Computed values

crystal  symmetry  system  method  remark  result
cubic GaP (111)B/cubic GaAs (111)A, fit 3  -  -  r2SCAN+rVV10 with HSE06 band edges  -  valence offset (film less substrate) -0.534 eV; conduction offset (film less substrate) 0.373 eV
amorphous In₂O₃-Ga₂O₃ (molar ratio 78:22)  -  -  r2SCAN+rVV10  a learned potential made the glass  Cahill-Pohl minimum thermal conductivity at 300 K 0.89 W/(m K); Cahill-Pohl minimum thermal conductivity at high temperature 0.99 W/(m K); longitudinal speed of sound 4.88 km/s; transverse speed of sound 2.48 km/s
monoclinic ordered La₄AlSbSe₁.₅S₀.₅  C2/m  -  MACE-MPA-0 (machine-learned potential)  -  formation energy -1.3 eV per atom
tetragonal YRuRhP₂  I4̄m2  -  r2SCAN  -  interband ε2 (0.5 eV) 24; interband ε2 (0.75 eV) 27; interband ε2 (1 eV) 26; interband ε2 (1.25 eV) 30; interband ε2 (1.5 eV) 24; interband ε2 (2 eV) 16
C11H11N5O7  Cc  -  r2SCAN+rVV10  -  mean Bader charge (C) 0.37 e; mean Bader charge (H) 0.16 e; mean Bader charge (O) -0.60 e; mean Bader charge (N) -0.33 e
tetragonal CuZn₂AlS₄  I4̄2m  -  r2SCAN  signs depend on the cell's orientation  ions' part of the Pockels coefficient (r41) 0.73 pm/V; ions' part of the Pockels coefficient (r63) 0.48 pm/V
cubic Li₂BeSi  F4̄3m  -  PBEsol  -  lowest optical phonon at the zone centre (negative if imaginary) 340.1 cm⁻¹; birefringence (extraordinary less ordinary index) 0.000
amorphous Ga₂₉Ge₁₃Se₅₈ (at.%)  -  -  r2SCAN+rVV10  a learned potential made the glass  mean Born charge (Ga) 2.51 e; mean Born charge (Ge) 2.31 e; mean Born charge (Se) -1.76 e
tetragonal La₂MgO₂Se₂  P4̄m2  temp. 600 K  r2SCAN  -  median speed (heat carriers along the best direction) 1.7 km/s; median lifetime (heat carriers along the best direction) 3.8 ps
monoclinic Mg₂ZnN₂  C2/m  -  r2SCAN+SOC  The undoped crystal's own electrons and holes change the coefficient by 10 μV/K or more up to 10¹⁹ per cm³ at 900 K, and the second set's often at heavier doping and lower temperature too. Those values hang on the gap, and on giving electrons and holes the same relaxation time. r2SCAN usually makes a gap too narrow. HSE06 gives these bands a gap of 1.71 eV  undoped conductivity over relaxation time (600 K) 0.00057 ×10¹⁸ per Ω m s; undoped conductivity over relaxation time (900 K) 0.028 ×10¹⁸ per Ω m s
orthorhombic TiTaRe₂Mo₂  Imm2  -  HSE06  -  density of states within about 0.2 eV of the Fermi level 0.733 states/eV per atom
hexagonal Hf₅ZrAl₃  P6₃/mcm  -  r2SCAN  -  permittivity at 633 nm (ε1) 4.8; permittivity at 633 nm (ε2) 17
orthorhombic Ca₂SiS₄ (calcium thiosilicate)  Ama2  -  r2SCAN  -  shear modulus 21.2 GPa; Young's modulus 54.5 GPa; Poisson ratio 0.28; density 2.47 g/cm³; hydrostatic bulk modulus 41.2 GPa; universal anisotropy index 0.27
monoclinic Mg₆SeS₅  C2/m  -  r2SCAN  -  hole Frohlich coupling 2.47; hole polaron binding 122 meV; mean longitudinal polar phonon 48 meV
cubic NaPrTe₂  Fd3̄m  Mg_Na  HSE06  4f levels left out  transition level above valence band (+1/0) 1.60 eV; transition level below conduction band (+1/0) 0.02 eV
trigonal ordered Hf₀.₅Zr₁.₅In  P3̄m1  -  HSE06  -  lowest optical phonon at the zone centre (negative if imaginary) 73.09 cm⁻¹
triclinic Li₆Ni₅O₁₀  P1̄  -  r2SCAN+U  -  nearest neighbours (Li–O) 1.84 Å; nearest neighbours (Ni–O) 1.89 Å
hexagonal LaCuSi  P6₃/mmc  -3% uniaxial strain parallel to [112̄0]  TM  -  density of states within about 0.2 eV of the Fermi level 0.722 states/eV per atom
In2HfSe3  P21/m  sheet, 1 layer  HISS+SOC  -  computed band gap 1.2 eV
monoclinic RbScCr₂O₈  C2/m  -  r2SCAN  -  strongest infrared line 849 cm-1; strongest infrared line's intensity 3056 km/mol; total infrared intensity 10728 km/mol; highest polar longitudinal frequency 1040 cm-1
monoclinic ordered Ga₀.₃₇₅Al₀.₆₂₅P₀.₁₂₅As₀.₈₇₅  Pm  V_As⁰ (site 7 of 7), simulation box of 32 atoms  vdW-DF-cx  doubtful: the moment doesn't fit the electron count, so bands are partly filled on this k-mesh  computed widest gap near the Fermi level 0.410 eV; computed gap between filled and empty levels 0.000 eV
hexagonal YFeO₃ (yttrium orthoferrite)  P6₃cm  -  r2SCAN  -  Curie Weiss temperature -937 K
crystalline Mo₃Ag on top of HfSiO₄, interfacial oxygen 2 nm⁻²  -  -  r2SCAN  a learned potential made the glass  work function of the parted electrode 4.794 eV; unrelaxed work of separation 1.438 J/m²
tetragonal ordered Mg₀.₂₅Cd₀.₇₅SiP₂  P4̄  -  HSEsol  -  volume 21 Å³ per atom
FeRu  P63/mmc  double counting: fixed, bands: r2scan, kelvin: 600  r2SCAN+DMFT at 600 K with a fixed double counting  -  magnetic ions' share of the states at the poorer edge of the gap by DMFT, taken as 0 if there is no gap or a wide band sets it 0.00 %
MnFe6Ga6  Immm  neutral Mn-on-Ga antisite (6-fold site), 26-atom cell  HISS  -  density of states within about 0.4 eV of the Fermi level 0.259 states/eV per atom; spin polarisation near the Fermi level -29.36 %; net spin moment of the cell 41.72 μB; largest spin moment on one atom 4.256 μB
trigonal BiGe₂O₆  P3̄1m  element: Bi  r2SCAN  -  mean screening shift of Bi 4f7/2 0.14 eV
tetragonal Pd₃PtS₄  P4₂/m  -  r2SCAN+SOC  The undoped crystal's own electrons and holes change the coefficient by 10 μV/K or more up to 10¹⁹ per cm³ at 300 K, up to 10²⁰ at 600 K and up to 10²⁰ at 900 K, and the second set's often at heavier doping and lower temperature too. Those values, of which some even have their sign reversed, hang on the gap, and on giving electrons and holes the same relaxation time. r2SCAN usually makes a gap too narrow. HSE06 gives these bands a gap of 0.76 eV  undoped conductivity over relaxation time (300 K) 0.49 ×10¹⁸ per Ω m s; undoped conductivity over relaxation time (600 K) 2.6 ×10¹⁸ per Ω m s; undoped conductivity over relaxation time (900 K) 5.8 ×10¹⁸ per Ω m s
monoclinic NiCuZn₄  C2/m  -  r2SCAN  -  quadrupole coupling size (Cu) 7.61 MHz; highest NQR line (Cu) 3.81 MHz
tetragonal Mg₃SnSe₄  I4̄2m  (100) slab, 12.3 Å thick film  HSEsol  -  surface ionization energy 6.0 eV
tetragonal SnPbSeTe  P4/nmm  biaxially strained by -0.75% in the (001) plane  rev-vdW-DF2  -  reflectance at 589 nm 63.80 %; refractive index at 193 nm 1.285; extinction coefficient at 193 nm 1.709
orthorhombic BaGaF₅  P2₁2₁2₁  Mg_Ga  r2SCAN with HSE06 band edges  further charges may be stable  transition level above valence band (0/-1) 3.10 eV; transition level below conduction band (0/-1) 5.44 eV